LuCrO4 in I4122
functional: r2SCAN+U
molar heat capacity at constant volume at 50 K: 19.2 J/(mol K)
molar heat capacity at constant volume at 100 K: 52.8 J/(mol K)
molar heat capacity at constant volume at 200 K: 92.4 J/(mol K)
molar heat capacity at constant volume at 298 K: 112.8 J/(mol K)
molar heat capacity at constant volume at 600 K: 136.8 J/(mol K)
molar heat capacity at constant volume at 1000 K: 144.6 J/(mol K)

CuFeP2O7 in P1
functional: r2SCAN+U
molar heat capacity at constant volume at 50 K: 34 J/(mol K)
molar heat capacity at constant volume at 100 K: 80 J/(mol K)
molar heat capacity at constant volume at 200 K: 145 J/(mol K)
molar heat capacity at constant volume at 298 K: 184 J/(mol K)
molar heat capacity at constant volume at 600 K: 239 J/(mol K)
molar heat capacity at constant volume at 1000 K: 260 J/(mol K)

LiZn(SO4)F in Pnma
functional: DFT-r2SCAN
molar heat capacity at constant volume at 50 K: 24.0 J/(mol K)
molar heat capacity at constant volume at 100 K: 62.4 J/(mol K)
molar heat capacity at constant volume at 200 K: 112.0 J/(mol K)
molar heat capacity at constant volume at 298 K: 139.2 J/(mol K)
molar heat capacity at constant volume at 600 K: 176.0 J/(mol K)
molar heat capacity at constant volume at 1000 K: 189.6 J/(mol K)

Li4(OH)3Br in P21/m
functional: DFT-r2SCAN
molar heat capacity at constant volume at 50 K: 31 J/(mol K)
molar heat capacity at constant volume at 100 K: 67 J/(mol K)
molar heat capacity at constant volume at 200 K: 138 J/(mol K)
molar heat capacity at constant volume at 298 K: 180 J/(mol K)
molar heat capacity at constant volume at 600 K: 228 J/(mol K)
molar heat capacity at constant volume at 1000 K: 244 J/(mol K)

TaO in Pm-3m
functional: DFT-r2SCAN
molar heat capacity at constant volume at 50 K: 8.4 J/(mol K)
molar heat capacity at constant volume at 100 K: 20.4 J/(mol K)
molar heat capacity at constant volume at 200 K: 33.6 J/(mol K)
molar heat capacity at constant volume at 298 K: 40.2 J/(mol K)
molar heat capacity at constant volume at 600 K: 47.0 J/(mol K)
molar heat capacity at constant volume at 1000 K: 48.8 J/(mol K)

K2MoO3S in C2/m
functional: DFT-r2SCAN
molar heat capacity at constant volume at 50 K: 53.2 J/(mol K)
molar heat capacity at constant volume at 100 K: 94.5 J/(mol K)
molar heat capacity at constant volume at 200 K: 129.5 J/(mol K)
molar heat capacity at constant volume at 298 K: 144.9 J/(mol K)
molar heat capacity at constant volume at 600 K: 163.8 J/(mol K)
molar heat capacity at constant volume at 1000 K: 170.1 J/(mol K)

alpha-CaCr2O4
functional: r2SCAN+U
molar heat capacity at constant volume at 50 K: 8.4 J/(mol K)
molar heat capacity at constant volume at 100 K: 36.4 J/(mol K)
molar heat capacity at constant volume at 200 K: 95.2 J/(mol K)
molar heat capacity at constant volume at 298 K: 128.1 J/(mol K)
molar heat capacity at constant volume at 600 K: 161.0 J/(mol K)
molar heat capacity at constant volume at 1000 K: 169.4 J/(mol K)
measured: CaCr2O4 (phase not stated): heat capacity 146.65 J/(mol K) (298 K)

BaSiO3 in C2/c
functional: DFT-r2SCAN
molar heat capacity at constant volume at 50 K: 20.0 J/(mol K)
molar heat capacity at constant volume at 100 K: 44.0 J/(mol K)
molar heat capacity at constant volume at 200 K: 72.0 J/(mol K)
molar heat capacity at constant volume at 298 K: 88.5 J/(mol K)
molar heat capacity at constant volume at 600 K: 111.0 J/(mol K)
molar heat capacity at constant volume at 1000 K: 119.0 J/(mol K)
measured: BaSiO3 (P212121): heat capacity 90 J/(mol K) (298 K)

LiBeBO3 in P-1
functional: DFT-r2SCAN
molar heat capacity at constant volume at 50 K: 4.8 J/(mol K)
molar heat capacity at constant volume at 100 K: 21.0 J/(mol K)
molar heat capacity at constant volume at 200 K: 57.0 J/(mol K)
molar heat capacity at constant volume at 298 K: 83.4 J/(mol K)
molar heat capacity at constant volume at 600 K: 123.0 J/(mol K)
molar heat capacity at constant volume at 1000 K: 138.6 J/(mol K)

ordered AgTe0.5S0.5 in Cmc21
functional: r2SCAN+rVV10
molar heat capacity at constant volume at 50 K: 25.2 J/(mol K)
molar heat capacity at constant volume at 100 K: 38.0 J/(mol K)
molar heat capacity at constant volume at 200 K: 46.0 J/(mol K)
molar heat capacity at constant volume at 298 K: 48.0 J/(mol K)
molar heat capacity at constant volume at 600 K: 49.4 J/(mol K)
molar heat capacity at constant volume at 1000 K: 49.8 J/(mol K)

BiMnIn2S6 in P-1
functional: DFT-r2SCAN
molar heat capacity at constant volume at 50 K: 80 J/(mol K)
molar heat capacity at constant volume at 100 K: 149 J/(mol K)
molar heat capacity at constant volume at 200 K: 211 J/(mol K)
molar heat capacity at constant volume at 298 K: 230 J/(mol K)
molar heat capacity at constant volume at 600 K: 244 J/(mol K)
molar heat capacity at constant volume at 1000 K: 248 J/(mol K)

VO2(M1) (VO2)
functional: r2SCAN+U
molar heat capacity at constant volume at 50 K: 4.5 J/(mol K)
molar heat capacity at constant volume at 100 K: 18.3 J/(mol K)
molar heat capacity at constant volume at 200 K: 42.6 J/(mol K)
molar heat capacity at constant volume at 298 K: 55.8 J/(mol K)
molar heat capacity at constant volume at 600 K: 69.0 J/(mol K)
molar heat capacity at constant volume at 1000 K: 72.6 J/(mol K)
measured: heat capacity 28.3 cal/(mol K) for V2O4 (298 K)

FrBr2 in I4/mmm
functional: r2SCAN+rVV10
molar heat capacity at constant volume at 50 K: 54.0 J/(mol K)
molar heat capacity at constant volume at 100 K: 67.5 J/(mol K)
molar heat capacity at constant volume at 200 K: 72.6 J/(mol K)
molar heat capacity at constant volume at 298 K: 73.8 J/(mol K)
molar heat capacity at constant volume at 600 K: 74.7 J/(mol K)
molar heat capacity at constant volume at 1000 K: 74.7 J/(mol K)

Ba3(VO)2(PO4)4 in P-1
functional: DFT-r2SCAN
molar heat capacity at constant volume at 50 K: 100 J/(mol K)
molar heat capacity at constant volume at 100 K: 213 J/(mol K)
molar heat capacity at constant volume at 200 K: 364 J/(mol K)
molar heat capacity at constant volume at 298 K: 456 J/(mol K)
molar heat capacity at constant volume at 600 K: 589 J/(mol K)
molar heat capacity at constant volume at 1000 K: 637 J/(mol K)

Ba3YRhO6 in R-3c
functional: DFT-r2SCAN
molar heat capacity at constant volume at 50 K: 51 J/(mol K)
molar heat capacity at constant volume at 100 K: 117 J/(mol K)
molar heat capacity at constant volume at 200 K: 197 J/(mol K)
molar heat capacity at constant volume at 298 K: 232 J/(mol K)
molar heat capacity at constant volume at 600 K: 263 J/(mol K)
molar heat capacity at constant volume at 1000 K: 270 J/(mol K)

Fe3F8·2H2O in P-1
functional: r2SCAN+U
molar heat capacity at constant volume at 50 K: 54 J/(mol K)
molar heat capacity at constant volume at 100 K: 143 J/(mol K)
molar heat capacity at constant volume at 200 K: 252 J/(mol K)
molar heat capacity at constant volume at 298 K: 304 J/(mol K)
molar heat capacity at constant volume at 600 K: 359 J/(mol K)
molar heat capacity at constant volume at 1000 K: 382 J/(mol K)